Simulation summary

LDA+SOC run on Sc2VAlN in P4/mmm finished: D(E) averaged from about 0.2 eV below to about 0.2 eV above EF = 0.688 states/eV per atom, largest local spin magnetic moment μ_spin = 0.585 Bohr magnetons, maximum absolute m_orb over all atomic sites = 0.012 Bohr magnetons
HSE06 + spin-orbit coupling run on ilmenite-type TlSbO3 in R-3, electrons finished: Seebeck coefficient (1e+18 cm⁻³ doping, 900 K) = -746 μV K⁻¹, Seebeck coefficient (1e+19 cm⁻³ doping, 900 K) = -547 μV K⁻¹, Seebeck coefficient (1e+20 cm⁻³ doping, 900 K) = -350 μV K⁻¹, Seebeck coefficient (1e+21 cm⁻³ doping, 900 K) = -162 μV K⁻¹
PET-OMat-S (machine-learned potential) run on InGa3N2As2 in P3m1 finished: min. optical phonon freq. at Γ (imag. as negative) = 30.80 cm-1
r2SCAN run on Ti6NH in P-31c finished: shear modulus = 55 GPa, Young modulus = 147 GPa
r2SCAN run on Ga2Al2B3As7 in R3m finished: a = 3.746 angstrom, lattice parameter c = 65.17 angstrom, density = 4.720 g cm⁻³, mean distance to the closest neighbouring atom = 2.231 angstrom, shortest Al–neighbor distance in the first coordination shell = 2.363 angstrom, longest Al–neighbour distance in the first coordination sphere = 2.465 angstrom
WC run on KCuS in P6_3/mmc, neutral S-on-Cu antisite defect, pure-element reservoirs, 24-atom supercell (remark: doubtful: it includes the strain energy of another functional's geometry) finished: ΔEf = 0.85 eV
r2SCAN run on Sr2Cu(AsO4)2 in C2/m, 300 K finished: lattice thermal conductivity κL of an individual 100 nm crystallite along the a axis = 1.5 W/m·K, single-grain lattice thermal conductivity κl (b axis, 100 nm grain) = 1.9 W/m·K, c-axis lattice thermal conductivity of a single 100 nm grain = 1.3 W/m·K
r2SCAN+rVV10 run on Rb2Cu2NpTe4 in C2/m finished: average volume per atom = 31.1 Å^3/atom
r2SCAN run on La4Rh3 on O-terminated diamond(001) finished: γ_int = -4.37 J m⁻²
r2SCAN+rVV10 run on SiO2/Al2O3-doped SnO2 glass (12.5 mol% SiO2 and 4.2 mol% Al2O3) (remark: a learned potential made the glass; this method failed its lab check; its conductivities tend to be low) finished: Allen-Feldman thermal conductivity at 300 K = 0.756 W/m·K, thermal diffusivity α at 300 K = 0.314 mm²/s
r2SCAN+rVV10 with dielectric-dependent hybrid r2SCAN band edges run on tetragonal AgAlSe2(110)/chalcopyrite MgGeP2(110) stack (remark: not checked against measurements) finished: VBO (AgAlSe2 relative to MgGeP2) = -0.43 eV, CBO (AgAlSe2 relative to MgGeP2) = 0.09 eV
r2SCAN run on Au(AsF6)F in Imma finished: mean Bader effective charge QB of Au = 1.31 e, mean Bader effective charge QB of As = 3.25 e, mean Bader effective charge QB of F = -0.65 e
r2SCAN run on HfZr2O in Pnna finished: formation energy per atom = -1.48 eV per atom
HSE06 run on Dy2Se3 in Pnma (remark: 4f levels left out) finished: calculated electronic band gap = 0.99 eV
r2SCAN + spin-orbit coupling run on Nb2FeIn in P4/mmm finished: μ_orb of Fe (spins ∥ b) = 0.045 Bohr magnetons, local orbital moment on Fe for spin quantisation along the c axis = 0.039 Bohr magnetons
MACE-MPA-0 (machine-learned potential) run on La6Sb3PSe2 in C2/m finished: formation energy per atom = -1.59 eV per atom
vdW-DF2 run on Ca2IrNi in R3m finished: D(E) averaged from about 0.2 eV below to about 0.2 eV above EF = 1.213 states/eV per atom, Fermi velocity averaged over the Fermi surface = 1.924 10⁵ m/s, largest local spin magnetic moment μ_spin = 0.000 Bohr magnetons
r2SCAN run on Cu2ZnSnSeTe3 in Cm finished: a = 8.489 angstrom, b lattice parameter = 8.530 angstrom, lattice parameter c = 7.352 angstrom, density = 5.897 g cm⁻³, mean distance to the closest neighbouring atom = 2.513 angstrom, conventional unit-cell parameter β = 125.1 degrees
r2SCAN run on VNiRh6 in I4/mmm finished: shear modulus = 141 GPa, Young modulus = 360 GPa, Poisson's ratio = 0.28, density = 11.4 g cm⁻³, bulk modulus of elasticity = 270 GPa, elastic anisotropy index Aᵁ = 0.38
r2SCAN run on CuZn2Ga8 in C2/m finished: mean Bader effective charge QB of Cu = -0.24 e, mean Bader effective charge QB of Zn = 0.09 e, mean Bader effective charge QB of Ga = 0.01 e
r2SCAN+rVV10 run on ZrBr3 in P6_3/mcm finished: m*_DOS (electrons) = 3.4 m_0, effective conduction band density of states (300 K) = 1.6e+20 cm⁻³, energy offset of the next same-spin conduction band = 0.00 eV, hole eff. mass = 0.16 m_0, density-of-states mass md* for holes = 2.3 m_0, VB effective density of states at 300 K = 8.6e+19 cm⁻³
r2SCAN run on LuNi2B2C in I4/mmm finished: mean Bader effective charge QB of Lu = 1.85 e, mean Bader effective charge QB of Ni = -0.14 e, mean Bader effective charge QB of B = 0.49 e, mean Bader effective charge QB of C = -2.56 e
r2SCAN+rVV10 run on bcc Na(100) on top of rhombohedral AgInO2(01-12) (remark: this method failed a lab check: work of separation) finished: work per unit area to separate the interface into two free surfaces = 1.17 J m⁻²
r2SCAN run on InSb in Cmcm, Mn atom occupying an In lattice site (site 1 of 2), 16.7% Mn doping finished: a = 5.993 angstrom, b lattice parameter = 6.106 angstrom, lattice parameter c = 18.26 angstrom, ⟨dNN⟩ (dopant site, 8-fold coordination) = 3.196 angstrom, ΔV_atom/V_atom = -3.088 %
r2SCAN run on LiMg(NH3)2(BH4)3 in P6_3/m finished: specific isochoric heat capacity cv at T = 298 K = 2.40 J/(g K)
r2SCAN+U run on tetragonal spinel ZnMn2O4 finished: one-dimensional rms displacement of Zn atoms at 298 K = 0.075 angstrom, one-dimensional rms displacement of Mn atoms at 298 K = 0.066 angstrom, one-dimensional rms displacement of O atoms at 298 K = 0.074 angstrom
r2SCAN+rVV10 run on InOBr in Pmmn, at 600 K finished: phonon frequency at 50% of cumulative κ_lat (grain size 100 nm) = 82 cm-1, phonon frequency at 90% of cumulative κ_lat (grain size 100 nm) = 370 cm-1
r2SCAN+rVV10 run on (H3O)Sc(H5O2)F5·2H2O in Pc finished: scandium 3d occupation number per atom = 1.0, band center ε_3d − E_VBM of occupied Sc states = -2.63 eV, oxygen 2p occupation number per atom = 5.0, band center ε_2p − E_VBM of occupied O states = -3.13 eV, hydrogen 1s occupation number per atom = 0.4, band center ε_1s − E_VBM of occupied H states = -6.15 eV
r2SCAN run on HfNiRuZn in Pmmm finished: unscreened Drude plasma energy = 3.03 eV, minimum unscreened plasma energy over polarizations = 2.70 eV, lowest plasmon energy = 16.77 eV, solar absorptivity of the opaque material = 43 %, light transmittance τv of a 10 nm layer = 16 %, width of the energy range where the principal components of Re ε differ in sign = 0.00 eV
HSE06 run on GeSi3 in P-4m2, (101)-oriented surface, terminated by 2 Si over GeSi, from the bulk band edges finished: E_vac − E_VBM = 5.06 eV
r2SCAN+rVV10 run on Pb2Bi2Te5 in P-3m1, 300 K finished: lattice thermal conductivity κL of an individual 100 nm crystallite along the a axis = 1.6 W/m·K, single-grain lattice thermal conductivity κl (b axis, 100 nm grain) = 1.6 W/m·K, c-axis lattice thermal conductivity of a single 100 nm grain = 0.55 W/m·K
r2SCAN with HSE06 band edges run on pre-perovskite PbTiO3 in I4/m, interstitial Ti (remark: further charges may be stable) finished: (+3/+2) thermodynamic transition level above the valence band edge = 2.14 eV, (+3/+2) thermodynamic transition level below the conduction band edge = 1.38 eV, (+2/+1) thermodynamic transition level above the valence band edge = 3.40 eV, (+2/+1) thermodynamic transition level below the conduction band edge = 0.11 eV